formula	symmetry	method	result
C7H7ClCuN	#14	r2SCAN+rVV10	conduction-band mass along the layers 10 m0; electron DOS mass m_de 12 m0; effective density of states in the conduction band at 300 K 1.1e+21 cm^-3; CB1–CB2 separation 0.00 eV; m_h 8.3 m0; in-plane hole mass 6.4 m0
HgRuBr6	C2/m	r2SCAN+rVV10	conduction-band mass along the layers 5.2 m0; electron DOS mass m_de 8.1 m0; effective density of states in the conduction band at 300 K 5.8e+20 cm^-3; energy distance to the next-lowest conduction band with the same spin orientation 0.00 eV; m_h 1.2 m0; in-plane hole mass 1.1 m0
SnNS	#14	r2SCAN+rVV10	conduction-band mass along the layers 0.20 m0; electron DOS mass m_de 1.2 m0; effective density of states in the conduction band at 300 K 3.1e+19 cm^-3; CB1–CB2 separation 0.33 eV; m_h 0.28 m0; in-plane hole mass 0.19 m0
Co3Ta4Se12	#2	r2SCAN+rVV10	conduction-band mass along the layers 0.35 m0; electron DOS mass m_de 1.0 m0; effective density of states in the conduction band at 300 K 2.7e+19 cm^-3; energy distance to the next-lowest conduction band with the same spin orientation 0.29 eV; energy separation to the opposite-spin conduction band minimum 0.01 eV; m_h 0.47 m0